{"formula": "YInO3 (yttrium indium oxide)", "sg": "#185", "case": "temperature: 300, mass of: In, mass: 69.7", "xc": "Boltzmann equation in r²SCAN, with In's mass set to 69.7", "coherence fraction κC/(κP + κC) at 300 K from r2SCAN BTE calculations with one element's mass modified [%]": 5.29, "r2SCAN BTE 4ph share of heat-carrying phonon scattering at T = 300 K with mass substitution on one element [%]": 2.9, "mean free path above which phonons carry half of the heat at 300 K (Boltzmann transport equation, r²SCAN, altered mass for one element) [nm]": 102.5, "r2SCAN phonon thermal conductivity in the a direction at 300 K from Boltzmann transport theory with one element's mass artificially altered [W/mK]": 11.99, "r2SCAN lattice thermal conductivity κ_lat in the b direction at 300 K from the Boltzmann transport equation with one element's mass altered [W/mK]": 11.99, "c-axis lattice thermal conductivity at 300 K from the Boltzmann transport equation in r2SCAN with the atomic mass of one element altered [W/mK]": 13.76}
{"formula": "Ag2MgSiTe4", "sg": "#82", "case": "temperature: 300, mass of: Ag, mass: 24.3", "xc": "Boltzmann equation in r²SCAN+rVV10, with Ag's mass set to 24.3", "coherence fraction κC/(κP + κC) at 300 K from r2SCAN BTE calculations with one element's mass modified [%]": 4.31, "r2SCAN BTE 4ph share of heat-carrying phonon scattering at T = 300 K with mass substitution on one element [%]": 28.7, "mean free path above which phonons carry half of the heat at 300 K (Boltzmann transport equation, r²SCAN, altered mass for one element) [nm]": 31.7, "r2SCAN phonon thermal conductivity in the a direction at 300 K from Boltzmann transport theory with one element's mass artificially altered [W/mK]": 1.72, "r2SCAN lattice thermal conductivity κ_lat in the b direction at 300 K from the Boltzmann transport equation with one element's mass altered [W/mK]": 1.72, "c-axis lattice thermal conductivity at 300 K from the Boltzmann transport equation in r2SCAN with the atomic mass of one element altered [W/mK]": 1.88}
{"formula": "chalcopyrite copper aluminum ditelluride", "case": "temperature: 300, mass of: Al, mass: 63.5", "xc": "Boltzmann equation in r²SCAN, with Al's mass set to 63.5", "coherence fraction κC/(κP + κC) at 300 K from r2SCAN BTE calculations with one element's mass modified [%]": 1.00, "r2SCAN BTE 4ph share of heat-carrying phonon scattering at T = 300 K with mass substitution on one element [%]": 17.0, "mean free path above which phonons carry half of the heat at 300 K (Boltzmann transport equation, r²SCAN, altered mass for one element) [nm]": 170.1, "r2SCAN phonon thermal conductivity in the a direction at 300 K from Boltzmann transport theory with one element's mass artificially altered [W/mK]": 10.80, "r2SCAN lattice thermal conductivity κ_lat in the b direction at 300 K from the Boltzmann transport equation with one element's mass altered [W/mK]": 10.80, "c-axis lattice thermal conductivity at 300 K from the Boltzmann transport equation in r2SCAN with the atomic mass of one element altered [W/mK]": 10.83}
{"formula": "CuHg2AlS4", "sg": "#82", "case": "temperature: 300, mass of: Hg, mass: 65.4", "xc": "Boltzmann equation in r²SCAN, with Hg's mass set to 65.4", "coherence fraction κC/(κP + κC) at 300 K from r2SCAN BTE calculations with one element's mass modified [%]": 11.01, "r2SCAN BTE 4ph share of heat-carrying phonon scattering at T = 300 K with mass substitution on one element [%]": 37.8, "mean free path above which phonons carry half of the heat at 300 K (Boltzmann transport equation, r²SCAN, altered mass for one element) [nm]": 51.0, "r2SCAN phonon thermal conductivity in the a direction at 300 K from Boltzmann transport theory with one element's mass artificially altered [W/mK]": 1.44, "r2SCAN lattice thermal conductivity κ_lat in the b direction at 300 K from the Boltzmann transport equation with one element's mass altered [W/mK]": 1.44, "c-axis lattice thermal conductivity at 300 K from the Boltzmann transport equation in r2SCAN with the atomic mass of one element altered [W/mK]": 1.71}
{"formula": "ilmenite-type MgGeO3", "sg": "R-3", "case": "temperature: 300, grain: 20, mass of: Mg, mass: 65.4", "xc": "Boltzmann equation in r²SCAN+rVV10, with Mg's mass set to 65.4", "coherence fraction κC/(κP + κC) at 300 K from r2SCAN BTE calculations with one element's mass modified [%]": 1.89, "r2SCAN BTE 4ph share of heat-carrying phonon scattering at T = 300 K with mass substitution on one element [%]": 3.0, "mean free path above which phonons carry half of the heat at 300 K (Boltzmann transport equation, r²SCAN, altered mass for one element) [nm]": 74.5, "r2SCAN phonon thermal conductivity in the a direction at 300 K from Boltzmann transport theory with one element's mass artificially altered [W/mK]": 17.32, "r2SCAN lattice thermal conductivity κ_lat in the b direction at 300 K from the Boltzmann transport equation with one element's mass altered [W/mK]": 17.32, "c-axis lattice thermal conductivity at 300 K from the Boltzmann transport equation in r2SCAN with the atomic mass of one element altered [W/mK]": 15.06}
{"formula": "AgCuMgGeTe4", "sg": "#82", "case": "temperature: 300, mass of: Cu, mass: 107.9", "xc": "Boltzmann equation in r²SCAN, with Cu's mass set to 107.9", "coherence fraction κC/(κP + κC) at 300 K from r2SCAN BTE calculations with one element's mass modified [%]": 3.04, "r2SCAN BTE 4ph share of heat-carrying phonon scattering at T = 300 K with mass substitution on one element [%]": 17.5, "mean free path above which phonons carry half of the heat at 300 K (Boltzmann transport equation, r²SCAN, altered mass for one element) [nm]": 96.9, "r2SCAN phonon thermal conductivity in the a direction at 300 K from Boltzmann transport theory with one element's mass artificially altered [W/mK]": 2.16, "r2SCAN lattice thermal conductivity κ_lat in the b direction at 300 K from the Boltzmann transport equation with one element's mass altered [W/mK]": 2.16, "c-axis lattice thermal conductivity at 300 K from the Boltzmann transport equation in r2SCAN with the atomic mass of one element altered [W/mK]": 2.09}